At the r2SCAN level, MnRh₅Cu₂ [No. 139] (remark: doubtful) shows a volume of the unit cell (Z = 2) of 211.6 Å³.